Calculated properties

Formula  Space group  Method  Result
SrAgP  P63/mmc  TM  cell volume V 136.1 Å³; number of atoms in the cell 6
MgMn2Sb2  P-3m1  r2SCAN+rVV10  cell volume V (Z = 1) 118.9 Å³
cubic strontium polonide (SrPo)  Fm3̄m  PBEsol  cell volume V (Z = 4) 309.1 Å³; volume per atom 38.63 Å³
SrAs2SeS3  P1  TM  cell volume V 183.9 Å³; number of atoms in the cell 7